Simulation summary

Formula & Symmetry & Theory & Result \\
\hline
monoclinic La2Cu2Tc3O10 & No. 14 & r²SCAN+U & cell volume V (34 atoms) 443.4 Å³; volume per atom 13.04 Å³ \\
MnFe3O5 & Cmcm & r²SCAN+U & unit cell volume 368.6 Å³; number of atoms in the cell 36; volume per atom 10.24 Å³ \\
orthorhombic TaNb5 & No. 65 & MACE-MPA-0 (machine-learned potential) & unit cell volume (Z = 2) 219.3 Å³ \\
monoclinic SbOBr3 & No. 12 & r²SCAN+D3(BJ) & cell volume (Z = 4) 523.7 Å³ \\